At the HSE06 hybrid DFT level, CsLaTeS (space group P1, No. 1) shows a mean distance from Te to its 3 nearest neighbours of 3.260 Å.
At the MS0 level, MgSeS (space group Cm, No. 8) shows an energy of mixing from MgSe2 and MgS2 in the R-3m structure of 21.63 meV/atom.
According to r2SCAN meta-GGA, the (010) surface of NaLi2AsO4 (space group Pmn21, No. 31) (t_film = 10.4 Å) has a calculated band gap of 4.8 eV.
According to r2SCAN meta-GGA, perovskite-type Sc3InB has a nearest neighbours (Sc–B) of 2.34 Å and a nearest neighbours (Sc–In) of 3.31 Å.
At the r2SCAN meta-GGA level, the strontium platinum germanide Sr3Pt2Ge4 (space group C2/m, No. 12) shows an interband ε2 (0.5 eV) of 41, an interband ε2 (0.75 eV) of 27, an interband ε2 (1 eV) of 12, an interband ε2 (1.25 eV) of 10, an interband ε2 (1.5 eV) of 10 and an interband ε2 (2 eV) of 13.
At the r2SCAN meta-GGA level, SrPb2Br5Cl (space group Cm, No. 8) shows a lowest optical phonon at the zone centre (negative if imaginary) of 17.18 cm⁻¹, a mean electronic relative permittivity of 3.843 and a long-wavelength refractive index (mean over directions) of 1.960.
According to HSE06 hybrid DFT, the barium sulfide BaS3 (space group Aea2, No. 41) has a lattice constant a of 7.084 Å, a lattice constant b of 8.554 Å, a lattice constant c of 7.604 Å, a density of 3.366 g/cm³ and a mean distance to the nearest neighbour of 2.327 Å. When BaS3 (P-421m) is measured, the density is 3.94 g/cm³.
At the a dielectric-dependent hybrid with spin–orbit coupling level, the β-(InxGa1−x)2O3 (x = 0.125)/β-Al0.5In0.25Ga1.25O3 interface (substrate: β-Ga2O3(010)) (remark: this method failed a lab check: barrier for holes) shows a hole barrier from the first layer into the second of -0.123 eV.
At the r2SCAN+U level, the zinc indium vanadium oxide ZnIn2VO6 (space group P1, No. 1) shows a rms displacement at 298 K (Zn, a) of 0.076 Å, a rms displacement at 298 K (Zn, b) of 0.076 Å, a rms displacement at 298 K (Zn, c) of 0.097 Å, a rms displacement at 298 K (In, a) of 0.065 Å, a rms displacement at 298 K (In, b) of 0.067 Å and a rms displacement at 298 K (In, c) of 0.070 Å.
According to HSE06 hybrid DFT, PbFe4O7 (space group C2/c) has a calculated band gap of 3.8 eV.
At the r2SCAN+U level, the chromium tungsten oxide CrWO4 (space group P21/c, No. 14) shows an electron density of states mass of 0.54 m_e, an effective density of conduction states at 300 K of 1e+19 per cm³, a distance to the next conduction band of its spin of 1.26 eV, a distance to the conduction bottom of the other spin of 0.91 eV, a hole mass of 1.6 m_e and a hole density of states mass of 4.1 m_e.
According to r2SCAN meta-GGA, VMo3Cr4 intermetallic (space group Pmmm, No. 47) has a states at the Fermi level of 0.40 per eV per atom.